First-principles data

## Sc5SbBi4 (space group Immm)
PET-OMat-S (machine-learned potential) results
unit-cell volume: 542.8 Å³
number of formula units Z: 2